Simulation summary

r2SCAN+rVV10 predicts that Mg2CdZn2Te5 [C2] has a volume of the conventional unit cell of 628.0 Å³ and a number of formula units Z of 2. r2SCAN gives LaY₃O₆ [R3] a volume of the conventional unit cell (hexagonal axes, Z = 3) of 456.1 Å³. r2SCAN+rVV10 predicts that NiZrS2 [P2/m] has a volume of the conventional unit cell (8 atoms) of 134.6 Å³ and a volume per atom of 16.83 Å³. PET-OMat-S (machine-learned potential) predicts that AlSb has a volume of the conventional unit cell of 241.8 Å³, a number of formula units Z of 4 and a volume per atom of 30.23 Å³.